First-principles data

[r2SCAN meta-GGA] Mn1 S4 Sc1 Zn1 in Imma, at 300 kelvin (remark: metallic, and in good metals electrons carry most of the heat; the lattice part leaves out scattering by electrons, so may be too high): κL along a in a single 100 nm grain = 3.4 W/(m K), grain-interior phonon thermal conductivity parallel to b at 100 nm grain size = 3.0 W/(m K), κL along c in a single 100 nm grain = 2.9 W/(m K)